{"formula": "α-lead(II) oxide", "sg": "P4/nmm", "xc": "optB86b-vdW", "interlayer sliding barrier [meV Å⁻²]": 9.55, "energy barrier for interlayer sliding at the more resistant gap if two exist [meV Å⁻²]": 9.55}